According to HLE16, W3S2Se4 in P3m1 (uniaxial [11-20] strain of +1.5%) has a calculated minimum vertical band gap of 0.434 eV.